Within r²SCAN, Ta7Co8AlGe8 in F-43m is found to have a unit cell volume of 1452 Å³ and a number of formula units Z of 4.
Within DFT-LDA, SnMo3S8 in Imm2 is found to have a volume of the unit cell (Z = 2) of 433.8 Å³ and a volume per atom of 18.07 Å³.
LiAuPbN2 in P-4m2 was studied in r²SCAN, where its unit cell volume (Z = 1) equals 75.74 Å³ and its volume per atom equals 15.15 Å³.
Within r2SCANh, Ba2CuTeO6 in C2/m is found to have a volume of the conventional unit cell (Z = 4) of 564.0 Å³.
NaEuAg2In4 in Amm2 was studied in r²SCAN, where its unit cell volume (Z = 2) equals 389.6 Å³.
Within r²SCAN, SnCO3 in Pnma is found to have a cell volume (20 atoms) of 282.8 Å³.
SnSi2O6 in Ima2 was studied in HISS, where its conventional cell volume equals 560.8 Å³ and its number of formula units Z equals 4.
P2S2I4 in C2/m was studied in r2SCAN+D4, where its unit cell volume equals 632.0 Å³ and its number of atoms in the cell equals 16.
C18H10F2N2 in P21/c was studied in r2SCAN+D3(BJ), where its unit cell volume equals 607.9 Å³, its number of atoms in the cell equals 64 and its volume per atom equals 9.499 Å³.
Within r²SCAN, Sn2SiGe2 in R3m is found to have a volume of the conventional unit cell (hexagonal axes, 30 atoms) of 809.8 Å³.
Sc4ON3 in Pm-3m was studied in r²SCAN, where its unit cell volume equals 89.76 Å³, its number of formula units Z equals 1 and its volume per atom equals 11.22 Å³.
Within WC, ZrMo2N3 in P-6m2 is found to have a volume of the conventional unit cell (Z = 2) of 126.9 Å³.
Zr5Al2Ge3 in R-3m was studied in HSEsol, where its volume of the unit cell (hexagonal axes, 30 atoms) equals 622.2 Å³.
β-SnS in Cmcm was studied in r²SCAN, where its cell volume (8 atoms) equals 197.2 Å³.
Within r²SCAN, Rb2Dy4Cu4S9 in C2/m is found to have a unit cell volume (Z = 2) of 821.9 Å³.
VN in Fm-3m was studied in GGA-PBEsol, where its cell volume equals 68.20 Å³, its number of atoms in the cell equals 8 and its volume per atom equals 8.526 Å³.
MgTi4O8 in R-3m was studied in GGA-PBEsol, where its unit-cell volume (hexagonal axes, 39 atoms) equals 432.4 Å³.
Within r²SCAN, Hf3Si in Cmcm is found to have a unit cell volume of 318.2 Å³ and a number of atoms in the cell of 16.
Pd3Mg7 in Im-3m was studied in mBEEF, where its cell volume equals 785.8 Å³, its number of atoms in the cell equals 40 and its volume per atom equals 19.65 Å³.
Within GGA-PBEsol, CrPd12Zn3 in P4/mmm is found to have a cell volume V of 226.7 Å³, a number of formula units Z of 1 and a volume per atom of 14.17 Å³.
trirutile-type MgTa2O6 was studied in TPSS, where its volume of the unit cell equals 209.2 Å³ and its number of formula units Z equals 2.
Ca2CoO2Cl2 in I4/mmm was studied in rev-vdW-DF2, where its volume of the conventional unit cell equals 219.6 Å³ and its number of formula units Z equals 2.
Within GGA-PBEsol, Ag2AuSn in P3m1 is found to have a cell volume V (Z = 1) of 75.43 Å³ and a volume per atom of 18.86 Å³.
Within r²SCAN, RhGe in Pnma is found to have a unit cell volume (8 atoms) of 120.9 Å³.
Sb2InSn in Cmmm was studied in GGA-PBEsol, where its volume of the unit cell (Z = 2) equals 222.6 Å³.
Within r2SCAN+rVV10, Cs2AuICl6 in P21/c is found to have a volume of the unit cell (20 atoms) of 676.0 Å³.
Within r²SCAN, Ta3NiPt in Fmm2 is found to have a unit cell volume of 320.1 Å³ and a number of atoms in the cell of 20.
Within rev-vdW-DF2, InBN2 in C2/m is found to have a conventional cell volume of 178.9 Å³, a number of atoms in the cell of 16 and a volume per atom of 11.18 Å³.
NbCu in R-3m was studied in DFT-LDA, where its volume of the unit cell (hexagonal axes, Z = 3) equals 86.67 Å³.
CuAgCdGeS2Te2 in C2 was studied in GGA-PBEsol, where its volume of the conventional unit cell equals 397.3 Å³ and its number of atoms in the cell equals 16.
Ge2SSe in Pmc21 was studied in rev-vdW-DF2, where its unit cell volume equals 177.6 Å³ and its number of formula units Z equals 2.
Within r²SCAN, Ti4GaSi7 in I-4m2 is found to have a unit cell volume of 344.9 Å³ and a number of atoms in the cell of 24.